Within r²SCAN+rVV10, a cubic RuAl(110)/Pu2C3-type Y2C3(110) stack is found to have a work of separation of 2.82 J m-2, a minimum interfacial distance of 1.90 Å and a ΔΦ (RuAl relative to Y2C3) of 1.87 eV.

CsTi(SO4)2 (P-1, no. 2) was studied in r²SCAN+U, where its electron band mass equals 10.00 m0.

FrCr5Te8 (C2/m, no. 12) was studied in r²SCAN+rVV10, where its size of the spin moment per chromium atom with spin-orbit interaction included equals 3.22 μB, its size of the spin moment per tellurium atom with spin-orbit interaction included equals 0.18 μB and its net spin magnetic moment including spin–orbit interaction equals 15.19 μB per formula unit.

Within r²SCAN with the coupling to phonons, BaPd2Ga (Pmmn) is found to have a r2SCAN Sommerfeld coefficient of 3.78 mJ/(mol K²).

Within HSE06+SOC, electrons in Sr5Nb4O15 (P-3m1) is found to have a highest power factor normalised by the relaxation time at room temperature of 18 ×10¹⁰ W/(m K² s), a highest power factor normalised by the relaxation time at 600 K of 39 ×10¹⁰ W/(m K² s) and a highest power factor normalised by the relaxation time at 900 K of 54 ×10¹⁰ W/(m K² s).

Within r²SCAN+rVV10, CaBi2O(BO3)2 (Pnma, no. 62) is found to have an E above hull of 0.0 meV per atom, an energy of cohesion of 5.63 eV/atom, a density of 6.55 g/cm^3 and a formation enthalpy with spin-orbit coupling of -2.240 eV/atom.

Li2PtBr6 (P-31m, no. 162) was studied in HSE12s, where its computed Eg equals 2.95 eV.

Within r2SCAN meta-GGA, NdRh3B2 (P6/mmm, no. 191) is found to have an electric field gradient Vzz at Rh of 4.87 ×10²¹ V/m², an EFG asymmetry parameter η at the Rh site of 0.86, an electric field gradient Vzz at B of -0.31 ×10²¹ V/m², an EFG asymmetry parameter η at the B site of 0.00, a B quadrupolar coupling magnitude of 0.301 MHz and a highest zero-field quadrupole resonance frequency of the B nuclei of 0.151 MHz.